Calculations on AuF3 in R-3c with r2SCAN meta-GGA yield a vibrational entropy at 50 K of 15.2 J/(mol K), a vibrational entropy at 100 K of 44.0 J/(mol K), a vibrational entropy at 200 K of 91.6 J/(mol K), a vibrational entropy at 298 K of 125.6 J/(mol K), a vibrational entropy at 600 K of 191.2 J/(mol K) and a vibrational entropy at 1000 K of 241.2 J/(mol K). Measurements on AuF3 (P6122) find a standard entropy of 114.3 J/(mol K) (298 K). Calculations on ZnP2 in Pna21 with r2SCAN meta-GGA yield a vibrational entropy at 50 K of 5.4 J/(mol K), a vibrational entropy at 100 K of 20.1 J/(mol K), a vibrational entropy at 200 K of 50.1 J/(mol K), a vibrational entropy at 298 K of 73.8 J/(mol K), a vibrational entropy at 600 K of 121.8 J/(mol K) and a vibrational entropy at 1000 K of 159.0 J/(mol K). Experiment gives ZnP2 (tetragonal, P41212) a standard entropy of 60.2 J/(mol K) (298 K). Calculations on CdSnAsP in I212121 with r2SCAN+rVV10 yield a vibrational entropy at 50 K of 23.6 J/(mol K), a vibrational entropy at 100 K of 56.8 J/(mol K), a vibrational entropy at 200 K of 108.4 J/(mol K), a vibrational entropy at 298 K of 144.4 J/(mol K), a vibrational entropy at 600 K of 211.2 J/(mol K) and a vibrational entropy at 1000 K of 261.6 J/(mol K). With r2SCAN+rVV10, we obtain for AgCuHgSnTe4 in I-4 a vibrational entropy at 50 K of 85.6 J/(mol K), a vibrational entropy at 100 K of 179.2 J/(mol K), a vibrational entropy at 200 K of 302.4 J/(mol K), a vibrational entropy at 298 K of 378.4 J/(mol K), a vibrational entropy at 600 K of 516.0 J/(mol K) and a vibrational entropy at 1000 K of 617.6 J/(mol K). With r2SCAN+U, we obtain for double perovskite La2NiRuO6 a vibrational entropy at 50 K of 16 J/(mol K), a vibrational entropy at 100 K of 58 J/(mol K), a vibrational entropy at 200 K of 149 J/(mol K), a vibrational entropy at 298 K of 224 J/(mol K), a vibrational entropy at 600 K of 381 J/(mol K) and a vibrational entropy at 1000 K of 504 J/(mol K). Calculations on Ba3InCl3F6 in P63/m with r2SCAN meta-GGA yield a vibrational entropy at 50 K of 51 J/(mol K), a vibrational entropy at 100 K of 150 J/(mol K), a vibrational entropy at 200 K of 312 J/(mol K), a vibrational entropy at 298 K of 425 J/(mol K), a vibrational entropy at 600 K of 642 J/(mol K) and a vibrational entropy at 1000 K of 805 J/(mol K). With r2SCAN meta-GGA, we obtain for Ba4Hf3TiO12 in Amm2 a vibrational entropy at 50 K of 40 J/(mol K), a vibrational entropy at 100 K of 144 J/(mol K), a vibrational entropy at 200 K of 340 J/(mol K), a vibrational entropy at 298 K of 494 J/(mol K), a vibrational entropy at 600 K of 806 J/(mol K) and a vibrational entropy at 1000 K of 1052 J/(mol K). Calculations on SrP2O6 in P21/c with r2SCAN meta-GGA yield a vibrational entropy at 50 K of 15.3 J/(mol K), a vibrational entropy at 100 K of 47.7 J/(mol K), a vibrational entropy at 200 K of 110.7 J/(mol K), a vibrational entropy at 298 K of 162.0 J/(mol K), a vibrational entropy at 600 K of 280.8 J/(mol K) and a vibrational entropy at 1000 K of 384.3 J/(mol K). With r2SCAN meta-GGA, we obtain for Cu2CdSiSe2S2 in Fmm2 a vibrational entropy at 50 K of 38.4 J/(mol K), a vibrational entropy at 100 K of 100.0 J/(mol K), a vibrational entropy at 200 K of 199.2 J/(mol K), a vibrational entropy at 298 K of 268.0 J/(mol K), a vibrational entropy at 600 K of 400.8 J/(mol K) and a vibrational entropy at 1000 K of 500.8 J/(mol K). With r2SCAN meta-GGA, we obtain for In2CrTeO8 in Cmmm a vibrational entropy at 50 K of 11 J/(mol K), a vibrational entropy at 100 K of 48 J/(mol K), a vibrational entropy at 200 K of 136 J/(mol K), a vibrational entropy at 298 K of 215 J/(mol K), a vibrational entropy at 600 K of 391 J/(mol K) and a vibrational entropy at 1000 K of 536 J/(mol K). Calculations on Mg2ZnAs2 in P3m1 with r2SCAN meta-GGA yield a vibrational entropy at 50 K of 17.0 J/(mol K), a vibrational entropy at 100 K of 57.0 J/(mol K), a vibrational entropy at 200 K of 123.5 J/(mol K), a vibrational entropy at 298 K of 168.5 J/(mol K), a vibrational entropy at 600 K of 253.0 J/(mol K) and a vibrational entropy at 1000 K of 316.0 J/(mol K). With r2SCAN+U, we obtain for calcite-type FeBO3 a vibrational entropy at 50 K of 1.5 J/(mol K), a vibrational entropy at 100 K of 10.0 J/(mol K), a vibrational entropy at 200 K of 37.5 J/(mol K), a vibrational entropy at 298 K of 64.5 J/(mol K), a vibrational entropy at 600 K of 129.0 J/(mol K) and a vibrational entropy at 1000 K of 186.0 J/(mol K). Calculations on AlVO4 in Cmcm with r2SCAN meta-GGA yield a vibrational entropy at 50 K of 1.8 J/(mol K), a vibrational entropy at 100 K of 12.6 J/(mol K), a vibrational entropy at 200 K of 48.0 J/(mol K), a vibrational entropy at 298 K of 82.8 J/(mol K), a vibrational entropy at 600 K of 166.2 J/(mol K) and a vibrational entropy at 1000 K of 237.0 J/(mol K). With r2SCAN meta-GGA, we obtain for Na5GdMo4O16 in I41/a a vibrational entropy at 50 K of 47 J/(mol K), a vibrational entropy at 100 K of 169 J/(mol K), a vibrational entropy at 200 K of 406 J/(mol K), a vibrational entropy at 298 K of 590 J/(mol K), a vibrational entropy at 600 K of 978 J/(mol K) and a vibrational entropy at 1000 K of 1290 J/(mol K). With r2SCAN meta-GGA, we obtain for ZrOSe in P213 a vibrational entropy at 50 K of 4.8 J/(mol K), a vibrational entropy at 100 K of 20.1 J/(mol K), a vibrational entropy at 200 K of 51.3 J/(mol K), a vibrational entropy at 298 K of 75.6 J/(mol K), a vibrational entropy at 600 K of 123.9 J/(mol K) and a vibrational entropy at 1000 K of 161.1 J/(mol K). With r2SCAN+U, we obtain for Mg2NiTa2O8 in C2/c a vibrational entropy at 50 K of 12 J/(mol K), a vibrational entropy at 100 K of 49 J/(mol K), a vibrational entropy at 200 K of 142 J/(mol K), a vibrational entropy at 298 K of 228 J/(mol K), a vibrational entropy at 600 K of 419 J/(mol K) and a vibrational entropy at 1000 K of 576 J/(mol K). With r2SCAN+rVV10, we obtain for La4SbTe2Se in P2/m a vibrational entropy at 50 K of 55.2 J/(mol K), a vibrational entropy at 100 K of 148.0 J/(mol K), a vibrational entropy at 200 K of 271.2 J/(mol K), a vibrational entropy at 298 K of 348.0 J/(mol K), a vibrational entropy at 600 K of 485.6 J/(mol K) and a vibrational entropy at 1000 K of 587.2 J/(mol K). With r2SCAN meta-GGA, we obtain for MgSeO3 in Pnma a vibrational entropy at 50 K of 3.5 J/(mol K), a vibrational entropy at 100 K of 17.5 J/(mol K), a vibrational entropy at 200 K of 55.0 J/(mol K), a vibrational entropy at 298 K of 88.5 J/(mol K), a vibrational entropy at 600 K of 162.5 J/(mol K) and a vibrational entropy at 1000 K of 223.0 J/(mol K). With r2SCAN meta-GGA, we obtain for C14 FeBe2 a vibrational entropy at 50 K of 0.6 J/(mol K), a vibrational entropy at 100 K of 5.1 J/(mol K), a vibrational entropy at 200 K of 22.2 J/(mol K), a vibrational entropy at 298 K of 39.9 J/(mol K), a vibrational entropy at 600 K of 81.9 J/(mol K) and a vibrational entropy at 1000 K of 117.6 J/(mol K). With r2SCAN meta-GGA, we obtain for C15 Laves phase BaPd2 a vibrational entropy at 50 K of 22.2 J/(mol K), a vibrational entropy at 100 K of 58.5 J/(mol K), a vibrational entropy at 200 K of 105.3 J/(mol K), a vibrational entropy at 298 K of 134.1 J/(mol K), a vibrational entropy at 600 K of 186.0 J/(mol K) and a vibrational entropy at 1000 K of 224.1 J/(mol K). With r2SCAN meta-GGA, we obtain for TbMn2Si2 in I4/mmm a vibrational entropy at 50 K of 9.5 J/(mol K), a vibrational entropy at 100 K of 38.5 J/(mol K), a vibrational entropy at 200 K of 95.5 J/(mol K), a vibrational entropy at 298 K of 138.0 J/(mol K), a vibrational entropy at 600 K of 220.0 J/(mol K) and a vibrational entropy at 1000 K of 283.0 J/(mol K). With r2SCAN meta-GGA, we obtain for SrB2S4 in R-3 a vibrational entropy at 50 K of 28.0 J/(mol K), a vibrational entropy at 100 K of 70.0 J/(mol K), a vibrational entropy at 200 K of 136.5 J/(mol K), a vibrational entropy at 298 K of 186.2 J/(mol K), a vibrational entropy at 600 K of 289.8 J/(mol K) and a vibrational entropy at 1000 K of 374.5 J/(mol K). With r2SCAN meta-GGA, we obtain for SrScIrO6 in P312 a vibrational entropy at 50 K of 18.9 J/(mol K), a vibrational entropy at 100 K of 56.7 J/(mol K), a vibrational entropy at 200 K of 132.3 J/(mol K), a vibrational entropy at 298 K of 195.3 J/(mol K), a vibrational entropy at 600 K of 331.2 J/(mol K) and a vibrational entropy at 1000 K of 441.0 J/(mol K). Calculations on MgAl(HPO4)(PO4)·2H2O in P21 with r2SCAN meta-GGA yield a vibrational entropy at 50 K of 13 J/(mol K), a vibrational entropy at 100 K of 59 J/(mol K), a vibrational entropy at 200 K of 160 J/(mol K), a vibrational entropy at 298 K of 253 J/(mol K), a vibrational entropy at 600 K of 473 J/(mol K) and a vibrational entropy at 1000 K of 671 J/(mol K). With r2SCAN+U, we obtain for perovskite Mn2CrSbO6 a vibrational entropy at 50 K of 9 J/(mol K), a vibrational entropy at 100 K of 42 J/(mol K), a vibrational entropy at 200 K of 120 J/(mol K), a vibrational entropy at 298 K of 189 J/(mol K), a vibrational entropy at 600 K of 339 J/(mol K) and a vibrational entropy at 1000 K of 460 J/(mol K). With r2SCAN meta-GGA, we obtain for Ca2Si5N8 in Cc a vibrational entropy at 50 K of 6 J/(mol K), a vibrational entropy at 100 K of 34 J/(mol K), a vibrational entropy at 200 K of 110 J/(mol K), a vibrational entropy at 298 K of 186 J/(mol K), a vibrational entropy at 600 K of 378 J/(mol K) and a vibrational entropy at 1000 K of 550 J/(mol K). Calculations on Gd4Hf3O12 in P-1 with r2SCAN meta-GGA yield a vibrational entropy at 50 K of 30 J/(mol K), a vibrational entropy at 100 K of 108 J/(mol K), a vibrational entropy at 200 K of 272 J/(mol K), a vibrational entropy at 298 K of 408 J/(mol K), a vibrational entropy at 600 K of 699 J/(mol K) and a vibrational entropy at 1000 K of 933 J/(mol K). With r2SCAN meta-GGA, we obtain for AgHg3SbO6 in R-3c a vibrational entropy at 50 K of 72 J/(mol K), a vibrational entropy at 100 K of 145 J/(mol K), a vibrational entropy at 200 K of 257 J/(mol K), a vibrational entropy at 298 K of 340 J/(mol K), a vibrational entropy at 600 K of 512 J/(mol K) and a vibrational entropy at 1000 K of 647 J/(mol K). Calculations on AgCu2AsTe4 in I-42m with r2SCAN+rVV10 yield a vibrational entropy at 50 K of 67.2 J/(mol K), a vibrational entropy at 100 K of 153.6 J/(mol K), a vibrational entropy at 200 K of 272.8 J/(mol K), a vibrational entropy at 298 K of 348.0 J/(mol K), a vibrational entropy at 600 K of 485.6 J/(mol K) and a vibrational entropy at 1000 K of 586.4 J/(mol K). Calculations on Sr5OSe4 in I4 with r2SCAN+rVV10 yield a vibrational entropy at 50 K of 51 J/(mol K), a vibrational entropy at 100 K of 150 J/(mol K), a vibrational entropy at 200 K of 296 J/(mol K), a vibrational entropy at 298 K of 389 J/(mol K), a vibrational entropy at 600 K of 560 J/(mol K) and a vibrational entropy at 1000 K of 687 J/(mol K). With r2SCAN+U+rVV10, we obtain for MoF4 in P1 a vibrational entropy at 50 K of 8.5 J/(mol K), a vibrational entropy at 100 K of 27.5 J/(mol K), a vibrational entropy at 200 K of 69.5 J/(mol K), a vibrational entropy at 298 K of 106.0 J/(mol K), a vibrational entropy at 600 K of 182.5 J/(mol K) and a vibrational entropy at 1000 K of 244.0 J/(mol K). With r2SCAN meta-GGA, we obtain for BaCo2Ge2 in I4/mmm a vibrational entropy at 50 K of 21.0 J/(mol K), a vibrational entropy at 100 K of 63.0 J/(mol K), a vibrational entropy at 200 K of 130.0 J/(mol K), a vibrational entropy at 298 K of 175.5 J/(mol K), a vibrational entropy at 600 K of 260.0 J/(mol K) and a vibrational entropy at 1000 K of 323.0 J/(mol K).